r2SCAN+rVV10 gives ThPd3Rb2S6 in Fmmm a mean Bader basin volume (Rb) of 27.3 Å³, a mean Bader basin volume (Pd) of 19.9 Å³, a mean Bader basin volume (Th) of 20.4 Å³ and a mean Bader basin volume (S) of 27.7 Å³.

r²SCAN predicts that CuLaOSe in P4/nmm has a mean Bader basin volume (La) of 19.4 Å³, a mean Bader basin volume (Cu) of 13.7 Å³, a mean Bader basin volume (O) of 13.1 Å³ and a mean Bader basin volume (Se) of 26.3 Å³.

r2SCAN+rVV10 predicts that Y6Sb2AsSe3 in C2/m has a mean Bader basin volume (Y) of 16.3 Å³, a mean Bader basin volume (Sb) of 39.3 Å³, a mean Bader basin volume (As) of 34.0 Å³ and a mean Bader basin volume (Se) of 33.0 Å³.

r²SCAN gives B1 AgCl a mean Bader basin volume (Ag) of 19.2 Å³ and a mean Bader basin volume (Cl) of 23.5 Å³.

r²SCAN predicts that CrSrNaH6 in F-43m has a mean Bader basin volume (Na) of 9.6 Å³, a mean Bader basin volume (Sr) of 18.6 Å³, a mean Bader basin volume (Cr) of 10.8 Å³ and a mean Bader basin volume (H) of 11.0 Å³.

r2SCAN+U predicts that TiMn3CaSr3O12 in Pma2 has a mean Bader basin volume (Sr) of 14.6 Å³, a mean Bader basin volume (Ca) of 11.6 Å³, a mean Bader basin volume (Mn) of 6.5 Å³, a mean Bader basin volume (Ti) of 6.5 Å³ and a mean Bader basin volume (O) of 11.6 Å³.

r²SCAN gives Ir3NbCa2 in P63/mmc a mean Bader basin volume (Ca) of 12.3 Å³, a mean Bader basin volume (Nb) of 15.2 Å³ and a mean Bader basin volume (Ir) of 23.9 Å³.

r²SCAN predicts that CePtSn in P-62m has a mean Bader basin volume (Ce) of 20.6 Å³, a mean Bader basin volume (Pt) of 26.2 Å³ and a mean Bader basin volume (Sn) of 22.9 Å³.